DFT results

Crystal & Space group & System & measured & Theory & Result \\
\hline
MoTeSe & Pnma & - & - & r2SCAN+rVV10 & V/N 23.5 Å3/atom \\
C8H20I4N2Pb & P21/c & - & - & r2SCAN shifted to the HSE06 gap with spin–orbit coupling & RI (589 nm, ⊥ bc plane) 2.14; index of refraction along b at a wavelength of 589 nm 2.41; refractive index for 589 nm light polarised parallel to the c-axis 2.41 \\
NiRh$_2$Cu & I$\bar{4}$m2, no. 119 & - & - & r2SCAN & EFG tensor eigenvalue V$_{zz}$ for Ni -0.35 ×10²¹ V/m²; (V$_{xx}$ − V$_{yy}$)/V$_{zz}$ at the Ni site 0.15; Ni quadrupolar coupling constant C$_Q$ (absolute value) 1.37 MHz; highest-frequency Ni NQR line 0.686 MHz; EFG tensor eigenvalue V$_{zz}$ for Cu 1.49 ×10²¹ V/m²; (V$_{xx}$ − V$_{yy}$)/V$_{zz}$ at the Cu site 0.04 \\
Mo2SiGe & Cmmm & - & - & PET-OMat-S (machine-learned potential) & K$_0$ 171 GPa \\
Hf$_2$Pd$_2$InBi & I$\bar{4}$2d, no. 122 & - & - & r2SCAN & average Bader charge of Hf 1.68 e; average Bader charge of Pd -1.47 e; average Bader charge of In -0.05 e; average Bader charge of Bi -0.36 e \\
RbMg$_4$Sb$_3$ & P4/mmm, no. 123 & T = 300 K & - & r2SCAN+rVV10 & phonon thermal conductivity along the a axis 2.5 W/m-K; κ$_{ph}$ ∥ b 2.5 W/m-K; κ$_L$ along c 0.61 W/m-K \\
YNiO2 & C2/m & double counting: following, bands: r2scan, kelvin: 600 & - & r2SCAN+DMFT at 600 K with no U on the anions & proportion of states on the magnetic ions at the poorer edge of the DMFT band gap, defined as 0 if the gap is absent or set by a broad band 65 % \\
GaHf$_2$Te$_4$ & C2/m, no. 12 & - & - & r2SCAN+rVV10 & unscreened plasma frequency 2.94 eV; Fermi velocity v$_F$ (rms) 5.39 ×10⁵ m/s; interconnect figure of merit ρλ 31.3 ×10⁻¹⁶ Ω m²; minimum plasma frequency 1.86 eV; largest principal value of ω$_p$ 3.49 eV; product of resistivity and electron mean free path along the most favourable axis 21.8 ×10⁻¹⁶ Ω m² \\
C29H33BNO2P & P1 & - & - & r2SCAN+rVV10 & average volume of carbon atoms by Bader partitioning 10.6 Å³; average volume of hydrogen atoms by Bader partitioning 7.1 Å³; average volume of boron atoms by Bader partitioning 4.0 Å³; average volume of phosphorus atoms by Bader partitioning 9.4 Å³; average volume of oxygen atoms by Bader partitioning 15.4 Å³; average volume of nitrogen atoms by Bader partitioning 11.2 Å³ \\
orthorhombic neodymium ferrite & - & - & - & r2SCAN+U & electron effective mass along the a axis 2.8 m₀; b-axis electron effective mass 7.8 m₀; electron mass parallel to the c-axis 8.9 m₀ \\
BaSrAgBi & F$\bar{4}$3m, no. 216 & 6 GPa & - & GAM & lowest optical phonon frequency at Γ (imaginary shown as negative) 77.41 cm^-1 \\
theta-aluminium oxide & - & - & band gap 7.4 eV (θ) & GW (G0W0@r2SCAN) & computed electronic band gap 8.07 eV \\